Computed values

CFLa2 (R-3m)
functional: DFT-r2SCAN
free-carrier plasma frequency: 4.20 eV
Fermi-surface rms average of v_F: 5.98 ×10⁵ m/s
electrical resistivity times electron MFP: 17.3 ×10⁻¹⁶ Ω m²
minimum plasma frequency: 3.80 eV
plasma frequency along the direction where it is highest: 4.39 eV
product of resistivity and electron mean free path along the most favourable axis: 16.2 ×10⁻¹⁶ Ω m²

MgPt2Sn2 (Pmmn)
functional: DFT-r2SCAN
interband ε_2 at 3 eV: 10
interband ε_2 at 5 eV: 7.5

hexagonal BeO(10-10)/orthorhombic Ca2Sn(001) junction
functional: r2SCAN+rVV10
ideal work of separation: 1.07 J/m²
shortest nearest-neighbor distance across the interface: 2.29 Å
interface dipole barrier: 0.0210 eV

KLaSSe (R3m)
functional: DFT-r2SCAN
calculated electronic band gap: 2.76 eV

Br2ClI3Rb2Zr (Cm), +3% [001] uniaxial strain, lateral dimensions fixed
functional: DFT-r2SCAN
elastic strain energy: 2.014 meV atom⁻¹
uniaxial stress (tension positive): 0.513 GPa

B5Lu3O12 (Pmna), substitutional N impurity at the O site (N_O), at (x, y, z) = (0.25, 0.66, 0.25), Wyckoff 4g
functional: r2SCAN with HSE06 band edges
remark: further charges may be stable
PL band width W(300 K) for electron capture by the 0 state: 0.79 eV

Mo3Ta2Ti2 (C2/m)
functional: DFT-r2SCAN
K_0: 200 GPa

non-crystalline LaHfO (atomic ratio La:Hf:O = 18.2:18.2:63.6), substitutional F impurity at the O site (F_O), average over sites, Fermi level at the valence band maximum, referenced to the F2 and O2 molecules
functional: DFT-r2SCAN
remark: the same calculation in HSE06 failed its lab check; a learned potential made the glass
E_f (q = +1): -3.25 eV
E_f (q = 0): 0.53 eV
E_f (q = -1): 4.39 eV

Hf2TiW3C2 (P3m1), +1.5% biaxial strain in the (0001) plane
functional: PET-OMat-S (machine-learned potential)
cell volume per atom: 15.3 Å³/atom

cubic antiperovskite BiCa3N (110) surface, outermost layer a half-occupied layer of Ca, subsurface CaBiN
functional: DFT-r2SCAN
outward displacement of the outermost Ca atoms relative to the slab centre: -0.42 Å

Cu5In2Mg (P4/mmm)
functional: DFT-r2SCAN
cell volume per atom: 14.7 Å³/atom

O2Si7Y2 (R-3m)
functional: DFT-r2SCAN
formation enthalpy: -1.29 eV per atom

LaRu4P4 (P4/mmm)
functional: DFT-r2SCAN
⟨V_Bader⟩(La): 21.6 Å³
⟨V_Bader⟩(Ru): 17.5 Å³
⟨V_Bader⟩(P): 17.4 Å³

Ag2ZnSiS4 (Pc), S vacancy, site 2a at 0.82 0.34 0.72
functional: DFT-HSE06
remark: further charges may be stable
(2+/0) transition level above the valence band: 0.91 eV
(2+/0) transition level below the conduction band: 2.04 eV

BaZn2(AsO4)2 (R-3)
functional: r2SCAN shifted to the HSE06 gap
long-wavelength refractive index: 1.81
ion-clamped dielectric constant: 3.26
refractive index at 589 nm: 1.83
optical anisotropy Δn in the long-wavelength limit: 0.012
birefringence (λ = 589 nm): 0.012
reciprocal dispersive power: 48

Cd2Cs2PbSe4 (C2/m)
functional: DD-r2SCANH
calculated electronic band gap: 2.63 eV